We ran r2SCAN+U on HoMnTeO6 [C2/c, monoclinic] and found that its m_e*[010] is 6.8 mₑ and its effective mass of electrons at an angle of 20° to [101] is 23 mₑ. When Li5BiSi2O8 [C2, monoclinic] is calculated with r²SCAN, the m_e*[010] is 0.68 mₑ and the a-axis electron effective mass is 0.76 mₑ.